Simulation summary

Ba₃Ti₂O₆ (barium titanium oxide) (space group I4/mmm, tetragonal), oxygen interstitial by r2SCAN meta-GGA => change of the cell's net moment with one O atom added 1.46 μB